Calculated properties

- AlB2-type NbB2 (P6/mmm), S at the B position, 1 in 16: rVV10 electronic density of states near the Fermi level (within about 0.4 eV) 0.418 states/eV per atom
- Ti5Co6Cu (Immm), +3% uniaxial strain along [001]: EAM (force field) (remark: doubtful: it relaxed to a cell whose proportions differ from the given one's by over 8%) V/N 14 Å3/atom